Calculated properties

Within r2SCAN+rVV10, OSSb2Sr5 [P4/mmm] is found to have a mean Bader charge on strontium atoms of 1.44 e, a mean Bader charge on antimony atoms of -2.04 e, a mean Bader charge on oxygen atoms of -1.54 e and a mean Bader charge on sulfur atoms of -1.58 e. Within r2SCAN+rVV10, Li2SrCaCl6 [R3] is found to have a mean Bader charge on lithium atoms of 0.91 e, a mean Bader charge on strontium atoms of 1.64 e, a mean Bader charge on calcium atoms of 1.61 e and a mean Bader charge on chlorine atoms of -0.85 e.